Computed values

Q: What does r2SCAN give for CuAgIn2Sn2Se8 (Imm2, #44)?
A: The unit cell volume is 705.7 Å³ and the number of atoms in the cell is 28.

Q: What does PBEsol give for low cristobalite (silicon dioxide)?
A: The unit cell volume (Z = 4) is 177.6 Å³ and the volume per atom is 14.80 Å³.